{"compound": "Ca-Mg-Pd-Sn compound CaMg2Pd4Sn", "space_group": "R-3m", "method": "r²SCAN", "number of 4d electrons per palladium atom in filled states": 9.6, "mean energy of the filled palladium 4d states measured from the Fermi level [eV]": -3.15, "number of 5s electrons per tin atom in filled states": 1.4, "mean energy of the filled tin 5s states measured from the Fermi level [eV]": -8.22, "number of 5p electrons per tin atom in filled states": 3.2, "mean energy of the filled tin 5p states measured from the Fermi level [eV]": -3.50}